We ran r²SCAN+rVV10 on Li2PbPuBr8 (P-1) and found that its m_e* at 23° from the (010) plane normal is 5.7 m₀ and its effective mass of electrons at an angle of 18° to the crystallographic a axis is 27 m₀.
When conduction electrons in Zr3O3N2 (Cmcm, #63) is calculated with r²SCAN + SOC, the maximum S²σ/τ at 300 K is 12 ×10¹⁰ W/(m K² s), the maximum S²σ/τ at 600 K is 28 ×10¹⁰ W/(m K² s) and the maximum S²σ/τ at 900 K is 44 ×10¹⁰ W/(m K² s).
We ran r2SCAN on Zn3MnSe4 (I-42m, #121) and found that its largest sphere-integrated spin magnetic moment is 4.29 Bohr magnetons.
When Rh6Zn5Si (Immm, #71) is calculated with r2SCAN, the mean Bader basin volume V_Bader of Rh is 15.9 Å^3, the mean Bader basin volume V_Bader of Zn is 10.3 Å^3 and the mean Bader basin volume V_Bader of Si is 9.9 Å^3.
We ran r²SCAN + SOC on holes in the valence band of BaAg2GeSeS3 (Cm, #8) (remark: The undoped crystal's own electrons and holes change the coefficient by 10 μV/K or more up to 10¹⁸ per cm³ at 900 K, and the second set's often at heavier doping and lower temperature too. Those values hang on the gap, and on giving electrons and holes the same relaxation time. r2SCAN usually makes a gap too narrow. HSE06 gives these bands a gap of 1.44 eV) and found that its thermoelectric power (TEP) at 900 K with doping of 1e+18 per cubic centimetre is 517 uV/K, its thermoelectric power (TEP) at 900 K with doping of 1e+19 per cubic centimetre is 371 uV/K, its thermoelectric power (TEP) at 900 K with doping of 1e+20 per cubic centimetre is 190 uV/K and its thermoelectric power (TEP) at 900 K with doping of 1e+21 per cubic centimetre is 89 uV/K.
When Pr4MgCo (F-43m, #216) is calculated with r2SCAN, the DOS at E_F is 0.78 per eV per atom.
When InAl2As3 (P1, #1) is calculated with PBEsol, the calculated widest gap in the density of states around E_F is 0.892 eV and the calculated energy separation between the highest filled and lowest empty states is 0.892 eV.
When YCl3 (C2/m, #12) is calculated with r²SCAN+rVV10 and r²SCAN, the frequency of the most intense IR-active phonon is 234 cm^-1, the absolute infrared intensity of the most intense band is 213 km/mol, the total infrared intensity is 776 km/mol and the maximum polar-mode LO frequency ω_LO is 311 cm^-1.
We ran r2SCAN on Lu2NS (P63/mmc, #194) and found that its ρλ product along the least favorable axis is 59.1 ×10⁻¹⁶ Ω m².
We ran r²SCAN+rVV10 on Ga2SnGeSe6 (Fdd2, #43) and found that its calculated lowest direct bandgap is 0.82 eV.
When electrons in HfZrO4 (Cmmm) is calculated with HSE06 + SOC, the thermoelectric power (TEP) at 300 K with doping of 1e+18 per cubic centimetre is -600 uV/K, the thermoelectric power (TEP) at 300 K with doping of 1e+19 per cubic centimetre is -403 uV/K, the thermoelectric power (TEP) at 300 K with doping of 1e+20 per cubic centimetre is -215 uV/K and the thermoelectric power (TEP) at 300 K with doping of 1e+21 per cubic centimetre is -71 uV/K.
We ran r2SCAN on NiCu8Au2 (C2/m, #12) and found that its distance between nearest copper atoms is 2.47 angstrom, its Ni–Cu nearest-neighbor distance is 2.48 angstrom and its Cu–Au nearest-neighbor distance is 2.58 angstrom.
We ran r2SCAN on Zr3Ni4Bi4 (I-42m, #121) (temp. 600 K) and found that its frequency at which the normalised accumulated lattice thermal conductivity for 100 nm crystallites reaches 50% is 51 cm^-1 and its frequency at which the normalised accumulated lattice thermal conductivity for 100 nm crystallites reaches 90% is 110 cm^-1.
When BiScIrO6 (P-31c, #163) is calculated with r2SCAN, the Θ_CW is -437 K.
We ran r2SCAN on KTl (Cmce, #64) and found that its Bader partial charge averaged over K sites is 0.71 e and its Bader partial charge averaged over Tl sites is -0.71 e.
We ran GW (G0W0@r²SCAN) on anti-Ruddlesden-Popper Ca4P2O and found that its calculated lowest direct bandgap is 2.89 eV, its quasiparticle weight at the valence band maximum is 0.76 and its quasiparticle weight at the conduction band minimum is 0.79.
When MgGaAlTe2Se2 (P1, #1) is calculated with r²SCAN+rVV10 and r²SCAN (remark: signs depend on the cell's orientation), the piezoelectric constant e31 is 0.02 C/m2, the piezoelectric constant e32 is -0.02 C/m2, the piezoelectric constant e33 is 0.01 C/m2, the piezoelectric constant e34 is -0.05 C/m2, the piezoelectric constant e35 is -0.03 C/m2 and the piezoelectric constant e36 is 0.15 C/m2.
We ran r2SCAN on CaCd4O5 (I4/m, #87) and found that its per-atom electron population of the occupied Cd(4d) states is 9.9, its centroid of the occupied Cd 4d PDOS (E_VBM = 0) is -6.72 eV, its per-atom electron population of the occupied O(2p) states is 5.3 and its centroid of the occupied O 2p PDOS (E_VBM = 0) is -1.95 eV.
When a (10-1)-oriented surface of Na3SbO4 (P2/c, #13) (terminated by O over O and Na3Sb) is calculated with r2SCAN, the O surface-atom displacement along the outward normal, referenced to the slab center is 0.12 angstrom.
When orthorhombic SrHfO3 (010) on cubic CaS (100) is calculated with r²SCAN+rVV10 with HSE06 band edges, the hole barrier from SrHfO3 into CaS is -1.89 eV and the electron barrier from CaS into SrHfO3 is 0.456 eV.
We ran r2SCAN on KFeRhSe3 (P-1) and found that its CBM effective mass is 1.70 m₀.
We ran HSE06 on interstitial Ag in amorphous InGaZnO4 (remark: this method failed its lab check; a learned potential made the glass) and found that its standard deviation of the (+2/+1) charge transition level above the VBM across sites is 0.40 eV.
We ran r2SCAN on LaNiZn (P-62m) and found that its CIELAB lightness is 81, its CIE a* is 2, its b* (CIELAB color) is 2 and its C* (CIELAB color) is 3.
When K2Ga6Sn7Sb4 (F-43m) is calculated with r²SCAN+rVV10, the theoretical density is 5.00 g/cm3 and the cohesive energy is 3.08 eV/atom.